{"compound": "ZrTiCS", "space_group": "No. 187", "method": "DFT (r2SCAN)", "unscreened plasma energy of the conduction electrons [eV]": 2.80, "smallest eigenvalue of the unscreened plasma frequency tensor [eV]": 2.00, "lowest plasmon frequency [eV]": 9.04, "absorptance averaged over the solar spectrum in the opaque limit [%]": 48, "fraction of daylight transmitted by a 10-nm-thick film [%]": 39, "spectral extent of optical hyperbolicity [eV]": 0.00}
{"compound": "MgZnSi", "space_group": "No. 62", "method": "DFT (r2SCAN)", "unscreened plasma energy of the conduction electrons [eV]": 3.28, "smallest eigenvalue of the unscreened plasma frequency tensor [eV]": 2.94, "lowest plasmon frequency [eV]": 14.86, "absorptance averaged over the solar spectrum in the opaque limit [%]": 46, "fraction of daylight transmitted by a 10-nm-thick film [%]": 10, "spectral extent of optical hyperbolicity [eV]": 0.00}
{"compound": "Zr₄PtAl", "space_group": "No. 97", "method": "DFT (r2SCAN)", "unscreened plasma energy of the conduction electrons [eV]": 2.60, "smallest eigenvalue of the unscreened plasma frequency tensor [eV]": 1.90, "lowest plasmon frequency [eV]": 16.22, "localized surface plasmon resonance quality factor −ε_1/ε_2 at 633 nm": 0.47, "absorptance averaged over the solar spectrum in the opaque limit [%]": 35, "fraction of daylight transmitted by a 10-nm-thick film [%]": 27}
{"compound": "Zr₂Ni₃AuAl₂", "space_group": "No. 156", "method": "DFT (r2SCAN)", "unscreened plasma energy of the conduction electrons [eV]": 3.35, "smallest eigenvalue of the unscreened plasma frequency tensor [eV]": 1.71, "lowest plasmon frequency [eV]": 15.04, "absorptance averaged over the solar spectrum in the opaque limit [%]": 49, "fraction of daylight transmitted by a 10-nm-thick film [%]": 23, "spectral extent of optical hyperbolicity [eV]": 0.00}
{"compound": "PdAg₂Au₆", "space_group": "No. 12", "method": "DFT (r2SCAN)", "unscreened plasma energy of the conduction electrons [eV]": 6.89, "smallest eigenvalue of the unscreened plasma frequency tensor [eV]": 6.36, "localized surface plasmon resonance quality factor −ε_1/ε_2 at 633 nm": 0.78, "absorptance averaged over the solar spectrum in the opaque limit [%]": 28, "fraction of daylight transmitted by a 10-nm-thick film [%]": 37, "spectral extent of optical hyperbolicity [eV]": 0.00}
{"compound": "Ti₄NbNi", "space_group": "No. 123", "method": "DFT (r2SCAN)", "unscreened plasma energy of the conduction electrons [eV]": 3.78, "smallest eigenvalue of the unscreened plasma frequency tensor [eV]": 2.73, "lowest plasmon frequency [eV]": 17.63, "localized surface plasmon resonance quality factor −ε_1/ε_2 at 633 nm": 0.29, "absorptance averaged over the solar spectrum in the opaque limit [%]": 37, "fraction of daylight transmitted by a 10-nm-thick film [%]": 23}
{"compound": "Fe₂CrAl", "space_group": "No. 99", "method": "DFT (r2SCAN)", "unscreened plasma energy of the conduction electrons [eV]": 2.06, "lowest plasmon frequency [eV]": 17.69, "absorptance averaged over the solar spectrum in the opaque limit [%]": 40, "fraction of daylight transmitted by a 10-nm-thick film [%]": 19, "spectral extent of optical hyperbolicity [eV]": 0.00, "average interband ε₂ between 800 and 2500 nm": 53}
{"compound": "CaSc₃S₄", "space_group": "No. 65", "method": "DFT (r2SCAN)", "unscreened plasma energy of the conduction electrons [eV]": 4.82, "smallest eigenvalue of the unscreened plasma frequency tensor [eV]": 4.68, "lowest plasmon frequency [eV]": 2.41, "energy width of the transparent range above the plasmon [eV]": 0.98, "localized surface plasmon resonance quality factor −ε_1/ε_2 at 633 nm": 1.7, "absorptance averaged over the solar spectrum in the opaque limit [%]": 37}
{"compound": "ordered PdIn₀.₇₅Ga₀.₂₅", "space_group": "No. 146", "method": "DFT (r2SCAN)", "unscreened plasma energy of the conduction electrons [eV]": 5.02, "smallest eigenvalue of the unscreened plasma frequency tensor [eV]": 4.92, "lowest plasmon frequency [eV]": 12.01, "localized surface plasmon resonance quality factor −ε_1/ε_2 at 633 nm": 0.36, "absorptance averaged over the solar spectrum in the opaque limit [%]": 38, "fraction of daylight transmitted by a 10-nm-thick film [%]": 23}
{"compound": "Ta₆W₅Ga", "space_group": "No. 71", "method": "DFT (r2SCAN)", "unscreened plasma energy of the conduction electrons [eV]": 4.42, "smallest eigenvalue of the unscreened plasma frequency tensor [eV]": 4.17, "lowest plasmon frequency [eV]": 23.10, "localized surface plasmon resonance quality factor −ε_1/ε_2 at 633 nm": 0.01, "absorptance averaged over the solar spectrum in the opaque limit [%]": 40, "fraction of daylight transmitted by a 10-nm-thick film [%]": 19}
{"compound": "Pt₂NiSn", "space_group": "No. 139", "method": "DFT (r2SCAN)", "unscreened plasma energy of the conduction electrons [eV]": 3.65, "smallest eigenvalue of the unscreened plasma frequency tensor [eV]": 3.11, "lowest plasmon frequency [eV]": 14.96, "localized surface plasmon resonance quality factor −ε_1/ε_2 at 633 nm": 0.23, "absorptance averaged over the solar spectrum in the opaque limit [%]": 39, "fraction of daylight transmitted by a 10-nm-thick film [%]": 24}
{"compound": "Sr₂FeGeO₆", "space_group": "No. 225", "method": "r2SCAN+U", "unscreened plasma energy of the conduction electrons [eV]": 1.96, "absorptance averaged over the solar spectrum in the opaque limit [%]": 72, "fraction of daylight transmitted by a 10-nm-thick film [%]": 81, "average interband ε₂ between 800 and 2500 nm": 9.7}
{"compound": "Ba₂CuGa", "space_group": "No. 11", "method": "DFT (r2SCAN)", "unscreened plasma energy of the conduction electrons [eV]": 1.94, "smallest eigenvalue of the unscreened plasma frequency tensor [eV]": 1.41, "lowest plasmon frequency [eV]": 8.38, "absorptance averaged over the solar spectrum in the opaque limit [%]": 49, "fraction of daylight transmitted by a 10-nm-thick film [%]": 31, "spectral extent of optical hyperbolicity [eV]": 0.00}
{"compound": "Ag3InGa9", "space_group": "C2/m", "method": "DFT (r2SCAN)", "unscreened plasma energy of the conduction electrons [eV]": 6.22, "smallest eigenvalue of the unscreened plasma frequency tensor [eV]": 5.69, "lowest plasmon frequency [eV]": 12.71, "localized surface plasmon resonance quality factor −ε_1/ε_2 at 633 nm": 1.5, "absorptance averaged over the solar spectrum in the opaque limit [%]": 15, "fraction of daylight transmitted by a 10-nm-thick film [%]": 12}
{"compound": "Ba₂Pt₂InSn₃", "space_group": "No. 8", "method": "DFT (r2SCAN)", "unscreened plasma energy of the conduction electrons [eV]": 3.96, "smallest eigenvalue of the unscreened plasma frequency tensor [eV]": 3.21, "lowest plasmon frequency [eV]": 11.23, "absorptance averaged over the solar spectrum in the opaque limit [%]": 48, "fraction of daylight transmitted by a 10-nm-thick film [%]": 33, "spectral extent of optical hyperbolicity [eV]": 0.00}
{"compound": "Sc₂MnNi₉", "space_group": "No. 123", "method": "DFT (r2SCAN)", "unscreened plasma energy of the conduction electrons [eV]": 3.94, "smallest eigenvalue of the unscreened plasma frequency tensor [eV]": 3.15, "lowest plasmon frequency [eV]": 12.68, "absorptance averaged over the solar spectrum in the opaque limit [%]": 40, "fraction of daylight transmitted by a 10-nm-thick film [%]": 15, "spectral extent of optical hyperbolicity [eV]": 0.00}
{"compound": "NiIr4", "space_group": "R-3m", "method": "DFT (r2SCAN)", "unscreened plasma energy of the conduction electrons [eV]": 8.25, "smallest eigenvalue of the unscreened plasma frequency tensor [eV]": 7.48, "localized surface plasmon resonance quality factor −ε_1/ε_2 at 633 nm": 0.76, "absorptance averaged over the solar spectrum in the opaque limit [%]": 21, "fraction of daylight transmitted by a 10-nm-thick film [%]": 11, "spectral extent of optical hyperbolicity [eV]": 0.00}
{"compound": "B2 NiGa", "space_group": "Pm-3m", "method": "DFT (r2SCAN)", "unscreened plasma energy of the conduction electrons [eV]": 7.40, "lowest plasmon frequency [eV]": 17.96, "absorptance averaged over the solar spectrum in the opaque limit [%]": 39, "fraction of daylight transmitted by a 10-nm-thick film [%]": 34, "average interband ε₂ between 800 and 2500 nm": 1.9}
{"compound": "Li4MgPt2In", "space_group": "P-4m2", "method": "DFT (r2SCAN)", "unscreened plasma energy of the conduction electrons [eV]": 5.61, "smallest eigenvalue of the unscreened plasma frequency tensor [eV]": 4.96, "lowest plasmon frequency [eV]": 7.12, "localized surface plasmon resonance quality factor −ε_1/ε_2 at 633 nm": 1.6, "absorptance averaged over the solar spectrum in the opaque limit [%]": 25, "fraction of daylight transmitted by a 10-nm-thick film [%]": 43}
{"compound": "Ca2Ag3Au4", "space_group": "Fmmm", "method": "DFT (r2SCAN)", "unscreened plasma energy of the conduction electrons [eV]": 4.74, "smallest eigenvalue of the unscreened plasma frequency tensor [eV]": 4.49, "lowest plasmon frequency [eV]": 8.54, "localized surface plasmon resonance quality factor −ε_1/ε_2 at 633 nm": 1.1, "absorptance averaged over the solar spectrum in the opaque limit [%]": 31, "fraction of daylight transmitted by a 10-nm-thick film [%]": 39}
{"compound": "CaZnGa", "space_group": "P-6m2", "method": "DFT (r2SCAN)", "unscreened plasma energy of the conduction electrons [eV]": 5.61, "smallest eigenvalue of the unscreened plasma frequency tensor [eV]": 4.28, "lowest plasmon frequency [eV]": 5.11, "localized surface plasmon resonance quality factor −ε_1/ε_2 at 633 nm": 0.43, "absorptance averaged over the solar spectrum in the opaque limit [%]": 35}
{"compound": "CaPt2GaGe", "space_group": "P4/nmm", "method": "DFT (r2SCAN)", "unscreened plasma energy of the conduction electrons [eV]": 4.93, "smallest eigenvalue of the unscreened plasma frequency tensor [eV]": 3.66, "lowest plasmon frequency [eV]": 14.50, "localized surface plasmon resonance quality factor −ε_1/ε_2 at 633 nm": 0.87, "absorptance averaged over the solar spectrum in the opaque limit [%]": 34, "fraction of daylight transmitted by a 10-nm-thick film [%]": 40}
{"compound": "Mg₂Pt₂Al", "space_group": "No. 71", "method": "DFT (r2SCAN)", "unscreened plasma energy of the conduction electrons [eV]": 6.68, "smallest eigenvalue of the unscreened plasma frequency tensor [eV]": 4.94, "lowest plasmon frequency [eV]": 10.59, "localized surface plasmon resonance quality factor −ε_1/ε_2 at 633 nm": 1.1, "absorptance averaged over the solar spectrum in the opaque limit [%]": 34}
{"compound": "CuTiS₃", "space_group": "No. 62", "method": "DFT (r2SCAN)", "unscreened plasma energy of the conduction electrons [eV]": 2.34, "smallest eigenvalue of the unscreened plasma frequency tensor [eV]": 1.42, "lowest plasmon frequency [eV]": 1.20, "energy width of the transparent range above the plasmon [eV]": 0.00, "absorptance averaged over the solar spectrum in the opaque limit [%]": 62, "fraction of daylight transmitted by a 10-nm-thick film [%]": 38}